Ca3Se2Te in P-3m1, No. 164 / r2SCAN meta-GGA / lowest Γ-point phonon frequency excluding acoustic modes (imaginary reported as negative) 82.60 cm-1 / direction-averaged CLTE at 300 K 14.51 10⁻⁶/K / in-plane (⊥ c) coefficient of linear thermal expansion at 300 K 14.76 10⁻⁶/K / c-axis coefficient of thermal expansion (CTE) at 300 K 14.02 10⁻⁶/K / mean Gruneisen parameter ⟨γ⟩ (300 K) 1.470 / Cp (300 K) 146.22 J/(mol K)
Ti6CP2 in P-62m, No. 189 / r2SCAN meta-GGA / energy above the hull (EAH) 75 meV per atom / cohesive energy Ec 5.70 eV per atom / density of states at the Fermi energy 0.42 per eV per atom / γ_band 8.82 mJ/(mol K²) / ρ_calc 4.93 g/cm3
Nb2Pt9Al in P4/mmm, No. 123 / r2SCAN meta-GGA / energy above the hull (EAH) 56 meV per atom / cohesive energy Ec 6.31 eV per atom / density of states at the Fermi energy 0.63 per eV per atom / γ_band 17.8 mJ/(mol K²) / ρ_calc 17.69 g/cm3 / DFT+SOC formation energy -0.654 eV per atom
Ca4RhAg3 in R-3m, No. 166 / r2SCAN meta-GGA / energy above the hull (EAH) 31 meV per atom / cohesive energy Ec 3.10 eV per atom / density of states at the Fermi energy 0.42 per eV per atom / γ_band 7.92 mJ/(mol K²) / ρ_calc 5.17 g/cm3
Sc6GeTe3Se2 in C2/m / r2SCAN meta-GGA / energy above the hull (EAH) 14 meV per atom / cohesive energy Ec 4.79 eV per atom / density of states at the Fermi energy 0.50 per eV per atom / γ_band 14.2 mJ/(mol K²) / ρ_calc 5.31 g/cm3 / DFT+SOC formation energy -1.460 eV per atom
Ca2PdIn in P4/mmm, No. 123 / r2SCAN meta-GGA / energy above the hull (EAH) 69 meV per atom / cohesive energy Ec 3.26 eV per atom / density of states at the Fermi energy 0.45 per eV per atom / γ_band 4.20 mJ/(mol K²) / ρ_calc 5.04 g/cm3
Zr6Rh5Cu in Immm, No. 71 / r2SCAN meta-GGA / energy above the hull (EAH) 74 meV per atom / cohesive energy Ec 6.12 eV per atom / density of states at the Fermi energy 1.00 per eV per atom / γ_band 28.3 mJ/(mol K²) / ρ_calc 8.84 g/cm3
RhPt2Zn in I-4m2, No. 119 / PBEsol+DMFT / electronic specific heat coefficient 15.668 mJ/(mol K²)